When Rh2Al2Ge in P-3m1 is calculated with HISS, the unit-cell volume (Z = 1) is 75.17 Å³ and the volume per atom is 15.03 Å³. When Ba2S2Se in C2/m, monoclinic is calculated with r2SCAN meta-GGA, the volume of the unit cell (Z = 2) is 313.3 Å³. We ran r2SCAN meta-GGA on GaIn4P5 in P2_1, monoclinic and found that its unit cell volume (20 atoms) is 490.8 Å³. When In3NiRh2Y3 in P-62m, hexagonal is calculated with DFT (PBEsol), the unit cell volume (Z = 1) is 180.5 Å³.